First-principles data

At the r2SCAN+rVV10 level, C10H5Cl4NS2 (P21, monoclinic) shows a mass density of 1.81 g/cc.